DFT results

1. triclinic Fe2OF4 (space group P-1): r2SCAN+U net moment 0.00 μB per atom
2. AlGa3P4 (space group I-42m): PBE computed smallest direct gap 1.649 eV
3. TiCrGe (space group P-62m), double counting: fixed, kelvin: 600: PBEsol+DMFT at 600 K with a fixed double counting, paramagnetic paramagnet's gap by DMFT 0.0 eV, mass enhancement by DMFT 2.7, electronic heat capacity coefficient γ by DMFT, per formula unit 43.6 mJ/(mol K²), lasting local moment by DMFT 1.7 μB, instantaneous local moment by DMFT 2.61 μB
4. tetragonal CaPdN (space group P4/nmm): r2SCAN+rVV10 highest plasma frequency 2.35 eV, ratio of the highest to the middle plasma frequency 1.1